Simulation summary

Crystal & Symmetry & Theory & Remark & Result \\
\hline
ScHf3N5 & R-3m & r2SCAN meta-GGA & - & unit cell volume (hexagonal axes, 216 atoms) 2750 Å³ \\
TiNb3C2P2 & No. 156 & HSE06 hybrid DFT & - & volume of the unit cell 104.9 Å³; number of formula units Z 1 \\
TiO(C4O4) & No. 75 & r²SCAN+rVV10 & - & volume of the unit cell 126.1 Å³; number of formula units Z 1 \\
TiMo2NbO8 & C2/m & PET-OMat-S (machine-learned potential) & not the ground state & volume of the unit cell (24 atoms) 287.0 Å³ \\
ordered K0.75Rb0.25Cl & No. 65 & DFT (PBEsol) & - & volume of the unit cell (16 atoms) 505.5 Å³ \\
LaRhZn & Pnma & r2SCAN meta-GGA & - & unit cell volume (Z = 4) 246.2 Å³ \\
MgZn3O4 & No. 6 & r2SCAN meta-GGA & - & unit cell volume 94.82 Å³; number of formula units Z 1 \\
TiPd6Bi & No. 123 & DFT (PBEsol) & - & unit cell volume (8 atoms) 125.1 Å³; volume per atom 15.63 Å³ \\
TiNiSi2 & No. 123 & MACE-MPA-0 (machine-learned potential) & - & unit cell volume (Z = 1) 50.14 Å³ \\
SiO2 & P21 & PET-OMAD-S+D3(BJ) (machine-learned potential) & - & volume of the unit cell (12 atoms) 172.3 Å³ \\
Pd2Au5AgHg & No. 1 & r2SCAN meta-GGA & - & cell volume 155.5 Å³; number of atoms in the cell 9 \\
ordered Sn0.5Si0.5O2 & No. 150 & r2SCAN meta-GGA & - & unit cell volume 233.1 Å³; number of atoms in the cell 12 \\